Calculated properties

Co3Ge4Zr (Pm, monoclinic) was studied in r2SCAN, where its first-shell ⟨d⟩ at the Co site equals 2.592 Å.